[r2SCAN meta-GGA] magnesium palladium phosphide Mg2PdP (No. 225): magnetic moment = 0.00 μB per formula unit
[HSE06 hybrid DFT] cesium sodium phosphide CsNa2P (No. 59): M_tot = 0.00 μB per formula unit
[r2SCAN meta-GGA] intermetallic EuMgAl3 (No. 22) (remark: another spin order may be lower): net magnetic moment = 7.04 μB per formula unit
[r2SCAN meta-GGA] LiMnSbSe4 (I-4): magnetic moment = 0.00 μB per formula unit
[r²SCAN+rVV10] intermetallic Ba3Mg4Ru2 (No. 140): net moment per formula unit = 0.00 μB
[r2SCAN meta-GGA] intermetallic Rh4Pd2Pt (No. 160) (remark: the magnetic order is undecided): M_tot = 0.00 μB per formula unit
[HSE06 hybrid DFT] Fe2BiSb3F16 (No. 8) (remark: another spin order may be lower): total magnetic moment = 8.00 μB/formula unit
[DFT-LDA] MoCrSi2S2 (P2/m) (remark: not the ground state): total spin moment per formula unit = 0.67 μB
[r²SCAN+rVV10] intermetallic Hf6CoBi2 (No. 189): magnetic moment per formula unit = 0.00 μB
[r²SCAN+U] K3Cr(OH)6 (R-3c): total magnetic moment = 0.00 μB per formula unit
[GGA-PBE] Cr2F5 (Imma): magnetic moment = 0.00 μB per formula unit
[r²SCAN+rVV10] PbEuO2Cl (Cmcm): net magnetisation per formula unit = 6.0 Bohr magnetons
[GGA-PBEsol] intermetallic Ni2Pt (No. 164) (remark: another spin order may be lower): total magnetic moment = 1.65 μB per formula unit
[r²SCAN+rVV10] lanthanum oxysulphate (No. 15): net magnetic moment = 0.00 μB/formula unit
[HSEsol] cesium rubidium telluride CsRb5Te3 (No. 62): net moment per formula unit = 0.00 μB
[r2SCAN meta-GGA] intermetallic Y5Ni10Cu2 (No. 44): magnetic moment per formula unit = 0.00 μB
[r2SCAN meta-GGA] niobium oxide phosphate (No. 135): total spin moment = 0.00 μB/formula unit
[r2SCAN meta-GGA] ScAlCO (No. 186): net moment per formula unit = 0.00 μB
[r²SCAN+rVV10] barium indium germanide BaIn2Ge2 (No. 164): magnetic moment per formula unit = 0.00 μB
[r2SCAN meta-GGA] manganese cobalt gallium silicide Mn4Co8Ga3Si (No. 166) (remark: the magnetic order is undecided): total spin moment = 17.83 μB/formula unit
[r2SCAN meta-GGA] titanium chromium nitride Ti2CrN3 (No. 164) (remark: another spin order may be lower): magnetic moment per formula unit = 2.41 μB
[r²SCAN+rVV10] intermetallic Li3Mg2Sn3 (No. 12): total spin moment = 0.00 μB/formula unit
[GGA-PBE] MnFePdNi5 (P4/mmm) (remark: another spin order may be lower): total magnetic moment = 9.85 μB per formula unit
[GGA-PBEsol] Pu4SeS3 (No. 221) (remark: another spin order may be lower): magnetic moment = 22.25 μB per formula unit
[r²SCAN+rVV10] CuHgCl4 (P21/c) (remark: the magnetic order is undecided): total spin moment = 1.00 μB/formula unit
[r²SCAN+D4] ZnCN2 (R-3m): magnetic moment per formula unit = 0.00 μB
[r2SCAN meta-GGA] strontium yttrium fluoride Sr2YF7 (No. 1): total magnetic moment per formula unit = 0.00 μB
[HSE06+D3] dipotassium cyanamide (No. 12): net magnetisation per formula unit = 0.00 Bohr magnetons
[r2SCAN meta-GGA] silver rhodium fluoride AgRhF4 (No. 10): total spin moment per formula unit = 0.00 μB
[DFT-LDA] intermetallic Fe3Co2Pd2 (No. 160) (remark: another spin order may be lower): magnetic moment = 10.85 μB/formula unit
[optB88-vdW] intermetallic Fe4CoNiSn6 (No. 71) (remark: another spin order may be lower): net magnetic moment = 4.93 μB/formula unit
[GGA-PBE] LiB3N6 (No. 157): total magnetic moment per formula unit = 0.00 μB